Simulation summary

rVV10 run on C10H6Te2 [P-1] finished: unit-cell volume = 453.8 Å³, number of atoms in the cell = 36
GAM run on ScCo3B2 [#191] finished: unit-cell volume (6 atoms) = 60.14 Å³
PBEsol run on Hg5ZnSe2Te4 [P3m1] (remark: doubtful: two programs disagree under PBEsol) finished: unit-cell volume = 377.6 Å³, number of formula units Z = 1, volume per atom = 31.47 Å³
r²SCAN run on ZrTa2Pd3Zn6 [#44] finished: unit-cell volume = 368.5 Å³, number of formula units Z = 2
PBE run on MgZnTe2 [#31] finished: unit-cell volume = 255.5 Å³, number of formula units Z = 2, volume per atom = 31.93 Å³
r²SCAN run on Cu2Al [#225] finished: unit-cell volume = 178.5 Å³, number of atoms in the cell = 12
LDA run on AgInTe2 chalcopyrite finished: unit-cell volume = 506.0 Å³, number of atoms in the cell = 16
r2SCAN+rVV10 run on FeTeCl7 [#1] finished: unit-cell volume (18 atoms) = 504.2 Å³, volume per atom = 28.01 Å³
PET-OMat-S (machine-learned potential) run on La2ScAlN4 [R3m] finished: unit-cell volume (hexagonal axes) = 337.2 Å³, number of atoms in the cell = 24
r²SCAN run on AgGaTe2 [#115] finished: unit-cell volume = 122.8 Å³, number of formula units Z = 1
PET-OMAD-S (machine-learned potential) run on Cs2MgIBr3 [Immm] finished: unit-cell volume = 538.8 Å³, number of atoms in the cell = 14
PBE run on LaBiAl2O6 [R32] finished: unit-cell volume (hexagonal axes, Z = 3) = 334.7 Å³
PBEsol run on CuAs2PtO6 [#146] finished: unit-cell volume (hexagonal axes, 30 atoms) = 380.5 Å³
r²SCAN run on Y2Ni3Ru [#166] finished: unit-cell volume (hexagonal axes, Z = 3) = 282.1 Å³
r2SCAN+D4 run on In2SeS [#187] finished: unit-cell volume = 226.4 Å³, number of formula units Z = 2
PBEsol run on InGa2Sb3 [#20] finished: unit-cell volume = 732.5 Å³, number of atoms in the cell = 24
HSE06 run on La3Ni2 [#139] finished: unit-cell volume (Z = 2) = 260.2 Å³, volume per atom = 26.02 Å³
r²SCAN run on Ti3AlSi2 [Pnma] finished: unit-cell volume = 370.3 Å³, number of formula units Z = 4
HSE06 run on Ti8FeRuPd2 [#139] finished: unit-cell volume = 364.2 Å³, number of formula units Z = 2
r2SCAN+D3(BJ) run on Pt8Te7Se [#160] finished: unit-cell volume (hexagonal axes) = 1076 Å³, number of formula units Z = 3, volume per atom = 22.42 Å³
r²SCAN run on PtCu5 [C2/m] finished: unit-cell volume = 146.9 Å³, number of formula units Z = 2
PBEsol run on HfTiO4 [Pc] finished: unit-cell volume (12 atoms) = 128.7 Å³
BEEF-vdW run on La2PtCu3 [#25] finished: unit-cell volume = 131.6 Å³, number of atoms in the cell = 6
PBE+D3(BJ) run on WMoO2S2 [#187] finished: unit-cell volume (6 atoms) = 85.95 Å³